HSE06 gives AsFMgO4Zn in C2/c, No. 15 a unit cell volume (Z = 4) of 364.5 Å³. r²SCAN+rVV10 gives Hg2Mo3Te3 in Cmcm, No. 63 a cell volume V (Z = 4) of 867.2 Å³. r2SCAN predicts that CuIrS4Sn in Imma, No. 74 has a unit cell volume (Z = 4) of 526.3 Å³ and a volume per atom of 18.80 Å³. PBEsol predicts that Br2CuO2Sr2 in I4/mmm, No. 139 has a cell volume of 272.4 Å³, a number of formula units Z of 2 and a volume per atom of 19.46 Å³. PBE predicts that Cd2Te3Zn in P63mc, No. 186 has a conventional cell volume (12 atoms) of 407.9 Å³. PBE predicts that O8Si3Sn in C2, No. 5 has a unit cell volume of 393.0 Å³ and a number of formula units Z of 2. r2SCAN gives MgPb4S3Se2 in I4mm, No. 107 a unit cell volume of 527.5 Å³ and a number of atoms in the cell of 20. r²SCAN+rVV10 predicts that AgNb6Pt in Pm-3, No. 200 has a conventional cell volume of 141.2 Å³ and a number of atoms in the cell of 8. PBEsol predicts that Cd4SSe3 in P-4m2 has a volume of the conventional unit cell (8 atoms) of 218.7 Å³ and a volume per atom of 27.34 Å³. PBE gives orthorhombic cesium sulfate a unit cell volume of 602.0 Å³ and a number of formula units Z of 4. r2SCAN gives B8La2O15 in P2/c, No. 13 a unit cell volume of 434.5 Å³ and a number of formula units Z of 2. r2SCAN gives 3R-CuLaO2 a unit cell volume (hexagonal axes) of 217.0 Å³, a number of atoms in the cell of 12 and a volume per atom of 18.08 Å³. r2SCAN predicts that Al2In3P4Sb in R3m, No. 160 has a unit cell volume (hexagonal axes) of 756.4 Å³ and a number of formula units Z of 3. HSE06 gives Y4SiGeS2 in I-4m2 a volume of the conventional unit cell of 372.0 Å³ and a number of formula units Z of 2. PBEsol predicts that CdO3Zn2 in Immm, No. 71 has a cell volume (12 atoms) of 148.0 Å³. r2SCAN predicts that ReGa3 in P42/mnm has a unit cell volume of 294.2 Å³, a number of atoms in the cell of 16 and a volume per atom of 18.39 Å³. AM05 gives Bi2Se5Sn2 in Cm, No. 8 a unit cell volume (Z = 2) of 522.7 Å³. r2SCAN predicts that MnP-type palladium monosilicide has a conventional cell volume (Z = 4) of 118.1 Å³. HSE06 predicts that Au2BaGa2 in I4/mmm, No. 139 has a unit cell volume of 234.9 Å³ and a number of formula units Z of 2. r2SCAN predicts that SrCoF6 in R-3m has a cell volume V (hexagonal axes) of 302.4 Å³, a number of atoms in the cell of 24 and a volume per atom of 12.60 Å³. PBE gives fluorite-type barium bromide a volume of the unit cell of 470.1 Å³ and a number of formula units Z of 4. r2SCAN predicts that CeNi2Zn in P63/mmc, No. 194 has a volume of the unit cell (Z = 6) of 368.9 Å³ and a volume per atom of 15.37 Å³. Stillinger-Weber (force field) predicts that wurtzite mercury sulfide has a unit cell volume of 100.5 Å³ and a number of atoms in the cell of 4. PET-OMat-S (machine-learned potential) gives C3Ti2V2 in C2/m, No. 12 a unit cell volume of 152.2 Å³ and a number of formula units Z of 2.